Calculations on Hf–Lu–Si–O–N glass (22.5 at.% Hf, 16.4 at.% Lu, 2 at.% Si, 29.5 at.% O and 29.5 at.% N) with r2SCAN+rVV10 (remark: a learned potential made the glass) yield a lattice vibrational entropy at 300 K of 2.66 k_B per atom and a zero-point energy per atom of 65.5 meV per atom.
With r²SCAN, we obtain for TaTi glass (atomic ratio Ta:Ti = 51:49) (remark: a learned potential made the glass; some cells are partly ordered) a lattice vibrational entropy at 300 K of 4.43 k_B per atom and a zero-point energy per atom of 28.2 meV per atom.